Calculated properties

formula; symmetry; system; theory; remark; result
MgPt2B; P6222; -; DFT (r2SCAN); -; "absolute value of the nuclear quadrupole coupling constant of boron 1.36 MHz; highest B NQR frequency 0.708 MHz"
tetragonal MgCdSi2P4; #82; conduction electrons; r2SCAN+SOC; -; "Seebeck coefficient α for a doping density of 1e+18/cm³ at 900 K -562 μV/K; Seebeck coefficient α for a doping density of 1e+19/cm³ at 900 K -367 μV/K; Seebeck coefficient α for a doping density of 1e+20/cm³ at 900 K -201 μV/K; Seebeck coefficient α for a doping density of 1e+21/cm³ at 900 K -93 μV/K"
hexagonal Re6CoNi; #187; -; MACE-MPA-0 (machine-learned potential); without LO-TO splitting; ω_max(Γ) 229 cm^-1
orthorhombic TiTa5Fe6; #71; -; DFT (r2SCAN); -; "Ti-site μ_spin magnitude (incl. SOC) 0.62 Bohr magnetons; Ta-site μ_spin magnitude (incl. SOC) 0.33 Bohr magnetons; Fe-site μ_spin magnitude (incl. SOC) 1.56 Bohr magnetons; net spin moment with SOC 5.14 μB per formula unit"
monoclinic Na3MgIr2O6; #12; -; DFT (r2SCAN); -; Ir-site μ_spin magnitude (incl. SOC) 0.25 Bohr magnetons
monoclinic Ca2GaNbO6; #12; -; DFT (r2SCAN); -; mean atomic volume 12 Å³ per atom
tetragonal ordered MgGa0.8Al0.2; #123; -; DFT (r2SCAN); -; computed bandgap 0.0 eV
rhombohedral InGaO3; #148; conduction electrons; HSE06+SOC; -; "Seebeck coefficient α for a doping density of 1e+18/cm³ at 900 K -448 μV/K; Seebeck coefficient α for a doping density of 1e+19/cm³ at 900 K -255 μV/K; Seebeck coefficient α for a doping density of 1e+20/cm³ at 900 K -95 μV/K"
Y3Mg2Ir2PdZn; Amm2; -; DFT (r2SCAN); -; "σ_abs/V for a small spherical nanoparticle in water at λ = 400–700 nm 16 μm²/μm³; σ_abs/V for a small spherical nanoparticle in water at λ = 700–1350 nm 4.6 μm²/μm³"
YAgP2S6; Cc; -; r2SCAN+U+rVV10; -; "interlayer sliding barrier 1.58 meV/Å²; barrier height for layer gliding (at the higher-barrier gap where there are two) 1.58 meV/Å²"
GaAsO3; Cm; -; DFT (r2SCAN); signs depend on the cell's orientation; "SHG coefficient d33 -4.81 pm/V; SHG coefficient d11 3.52 pm/V; SHG coefficient d12 2.32 pm/V; SHG coefficient d13 0.72 pm/V; SHG coefficient d31 -0.53 pm/V; SHG coefficient d32 0.00 pm/V"
triclinic CrZr2O6; #2; -; r2SCAN+U+rVV10; -; E_f -3.1 eV/atom
La2NiPt; P21/m; -; DFT (r2SCAN); -; density of states at the Fermi energy 0.78 per eV per atom
trigonal Mn2GeO6; #162; -; DFT (r2SCAN); -; incompressibility 257 GPa
orthorhombic Ag2CuAsSe2S2; #31; -; r2SCAN+rVV10; -; mean atomic volume 22 Å³ per atom
VRhCoIr; Pmmm; -0.8% biaxial strain in the (001) plane; PET-OMat-S (machine-learned potential); -; "strain energy E_s 2.218 meV atom⁻¹; avg. in-plane stress (+ = tension) -3.520 GPa"
tetragonal YFeCd5; #123; -; HSE12; not the ground state; magnetic moment 0.0 Bohr magnetons per atom
orthorhombic BaLa3Cu2N4; #38; -; DFT (r2SCAN); -; "surface energy γ of the lowest-energy face in its most stable termination 0.42 J m⁻²; electron work function for the energetically most favorable surface orientation and termination 1.43 eV"
monoclinic La6Si2AsTe3; #12; -; r2SCAN+rVV10; -; occupied Te 5p band center relative to the Fermi level -3.38 eV
monoclinic GaAl4P2N3; #5; -; PET-OMAD-S (machine-learned potential); -; mean atomic volume 14 Å³ per atom
trigonal SnCd3STe3; #156; ε_biax = +0.8% in the (11-20) plane; DFT (PBEsol); -; mean atomic volume 33 Å³ per atom
monoclinic C10H13BrN2O4; #4; -; r2SCAN+rVV10; -; "m*_h,b 2.6 m0; a-axis hole mass m_h,a 9.7 m0"
monoclinic RuPS; #14; Br_S defect; r2SCAN with HSE06 band edges; -; "ZPL (h⁺ capture at q = 0) 0.84 eV; relaxation energy for hole capture in charge state 0 0.20 eV; average vibrational quantum for hole capture by a center of charge 0 34 meV; Huang–Rhys factor (lower bound) for hole capture in the 0 charge state 5.8; ΔE_b (classical, nonradiative hole capture, q = 0) 0.50 eV; PL peak position for radiative hole capture by the 0 charge state 0.63 eV"
CsRb2Ge2I7; C2/m; -; r2SCAN+rVV10; -; "energy above the convex hull 19 meV atom⁻¹; cohesive energy 2.75 eV/atom; mass density 4.33 g/cm3; ΔH_f (incl. SOC) -1.013 eV/atom"
cubic TaHf3C4; #221; -; DFT (PBEsol); -; "lowest optical-branch frequency at the BZ center (negative for an imaginary mode) 153.2 cm^-1; e-ph coupling constant 0.380; conduction-electron mean free path at 300 K 10.46 nm"
hexagonal VTe (vanadium monotelluride); #194; -; r2SCAN+rVV10; -; "modulus of elasticity in shear 43 GPa; Young modulus 106 GPa"
Al2TeS2; I41md; -; PBEsol, with HSE06's band energies; -; "μ(m*_DOS/m_0)^(3/2) for holes 71 cm²/Vs; hole mobility perpendicular to the c axis in a tetragonal, trigonal or hexagonal crystal 4 cm²/Vs"
tetragonal BaZrSe2S; #123; -; r2SCAN+rVV10 shifted to the HSE06 gap; -; "n_∞ 3.06; high-frequency dielectric constant ε_∞ 9.38; 589 nm refractive index 3.37; double refraction at long wavelengths 0.004; Δn at 589 nm 0.179; direct absorption onset at α = 1 μm⁻¹ 1.30 eV"
tetragonal FeSnSbO6; #102; -; r2SCAN+U; -; "average Bader volume per Fe atom 7.6 Å^3; average Bader volume per Sn atom 9.8 Å^3; average Bader volume per Sb atom 8.9 Å^3; average Bader volume per O atom 12.7 Å^3"
tetragonal Sc6In2ON; #123; -; r2SCAN+rVV10; -; mean atomic volume 18 Å³ per atom
tetragonal MnNiSe2; #115; -; r2SCAN+rVV10; doubtful: it relaxed to a cell whose proportions differ from the given one's by over 8%; lowest optical-branch frequency at the BZ center (negative for an imaginary mode) 76.25 cm^-1
Mg3In2Bi; P4/mmm; -; DFT (r2SCAN); -; "bismuth 6p occupation number per atom 3.9; occupied Bi 6p band center relative to the Fermi level -3.22 eV"